Computed values

trigonal AlYScN3 (P-3m1) / DFT-PBEsol / bulk modulus: 203 GPa
AgAu2GeTe4 (I-42m) / r²SCAN+rVV10 / bulk modulus: 57 GPa
MgCuAgZn6 (Cm) / PET-OMat-S (machine-learned potential) / bulk modulus: 73 GPa
monoclinic TaHf5C6 (C2/m) / DFT (r2SCAN) / bulk modulus: 262 GPa
MnFe3 (Pm-3n) / DFT-PBEsol (remark: doubtful) / bulk modulus: 185 GPa
tetragonal AgAuSc2 (P4/mmm) / MACE-MPA-0 (machine-learned potential) / bulk modulus: 78 GPa
tetragonal Sn4CaTe5 (I4/mmm) / r²SCAN+rVV10 / bulk modulus: 45 GPa
trigonal Mn3Si2Se6 (P-31c) / DFT (r2SCAN) / bulk modulus: 47 GPa
Fe8Al3 (R-3m) / SevenNet-l3i5 (machine-learned potential) / bulk modulus: 147 GPa
orthorhombic KPO3 (Pbcm) / r²SCAN+rVV10 / bulk modulus: 45 GPa
Ba4Y2Cu7O15 (Cmmm) / DFT (r2SCAN) / bulk modulus: 122 GPa
cubic Pt7Y (Fm-3m) / DFT (r2SCAN) / bulk modulus: 222 GPa
tetragonal Ir4SrSi3 (P4/mmm) / DFT (r2SCAN) / bulk modulus: 138 GPa
orthorhombic ZnMgS2 (Pna21) / DFT (r2SCAN) / bulk modulus: 68 GPa
monoclinic ZnAu3Ba3 (C2/m) / DFT (r2SCAN) / bulk modulus: 34 GPa
cubic Be3Cd4Si3O12Te (P-43n) / DFT (r2SCAN) / bulk modulus: 121 GPa